## VRuPtNi in Pmmm
r2SCAN+SOC results
density of states within about 0.4 eV of the Fermi level: 0.918 states/eV per atom